RbBe2I5 in P31m by r2SCAN+rVV10 → density ρ 4.34 g/cc, energy relative to competing phases 13 meV per atom, atomization energy per atom 2.90 eV per atom
TiV₂O₆ in P4₂/mnm, #136 by r2SCAN+U → density ρ 4.52 g/cc
V₂Ga₂C in P-3m1, #164 by r2SCAN → density ρ 6.56 g/cc, atomization energy per atom 4.87 eV per atom, DOS at the Fermi level 0.778 per eV per atom
amorphous Ga27Si19Sb8Te46 by r2SCAN+rVV10 (remark: a learned potential made the glass) → density ρ 5.01 g/cc
Ca9Sn3O2 in P-3m1 by r2SCAN+rVV10 → density ρ 3.61 g/cc, energy relative to competing phases 18 meV per atom, atomization energy per atom 4.04 eV per atom
lithium cuprate (Li₂CuO₂) in Immm, #71 by r2SCAN+U+rVV10 → density ρ 3.78 g/cc, energy relative to competing phases -44 meV per atom; vs observed: density = 3.68 g/cm³ (single crystal, X-ray diffraction)
AuSbO in P-1, #2 by r2SCAN+rVV10 → density ρ 9.69 g/cc, energy relative to competing phases 73 meV per atom, atomization energy per atom 3.89 eV per atom, DOS at the Fermi level 0.15 per eV per atom
NaLa2TaS2O4 in P1 by r2SCAN → density ρ 5.574 g/cc, mean nearest-neighbor separation 2.194 angstrom, cell parameter a 5.940 angstrom, lattice constant b 6.202 angstrom, lattice parameter c 6.214 angstrom, average O nearest-neighbor distance 1.977 angstrom
Ti2GeWN6 in P-1 by r2SCAN → density ρ 5.50 g/cc, atomization energy per atom 5.92 eV per atom, DOS at the Fermi level 0.20 per eV per atom
MnP-type CrP in Pnma, no spin by r2SCAN → density ρ 5.76 g/cc, atomization energy per atom 3.87 eV per atom, DOS at the Fermi level 0.654 per eV per atom; vs observed: CrP (Pnma): density = 5.49 g/cm³ (theoretical density)
Sc₃WN₅ in P-1, #2 by r2SCAN → density ρ 5.93 g/cc, atomization energy per atom 6.44 eV per atom
NaAg₃HfS₄ in P-42m, #111 by HSE06 → density ρ 4.700 g/cc, mean nearest-neighbor separation 2.531 angstrom